Simulation summary

[DFT-HSE06] K2LiAlH6 (space group Fm-3m), -0.8% biaxial strain in the (001) plane: calculated VBM–CBM gap = 3.53 eV
[HSE12s+SOC] LaPd4Au (space group Cmmm): calculated VBM–CBM gap = 0.00 eV
[DFT-HSE06] hexagonal AlAsHNa (space group P6₃mc): calculated VBM–CBM gap = 2.79 eV
[DFT-HSE06] SrAg2PbCl6 (space group R-3), at 3 GPa: calculated VBM–CBM gap = 4.39 eV
[r2SCAN+rVV10] rhombohedral AsMoNa (space group R3̄): calculated VBM–CBM gap = 0.00 eV
[r2SCAN+rVV10] rhombohedral In₃Li₃PdPt₃SnTi₄ (space group R3m): calculated VBM–CBM gap = 0.79 eV
[G0W0 from HSE06] tetragonal CdI₆Tl₄ (space group P4/mnc), on the r2SCAN+rVV10 structure: calculated VBM–CBM gap = 3.36 eV [experiment: band gap 2.8 eV]
[DFT-HSE06] monoclinic BaCaZn (space group C2/m), (010) face, 6.7 Å film: calculated VBM–CBM gap = 0.00 eV
[DFT-HSE06] orthorhombic HMn₂NP₂Sr₂ (space group Cmcm): calculated VBM–CBM gap = 1.66 eV
[SCAN] hexagonal AuGaSc (space group P6̄m2): calculated VBM–CBM gap = 0.00 eV
[BLYP] W4Ni3 (space group P6/mmm), on the lattice of Ta4Ni3: calculated VBM–CBM gap = 0.00 eV
[DFT-r2SCAN] Sc4IrIn3 (space group P4/mmm): calculated VBM–CBM gap = 0.00 eV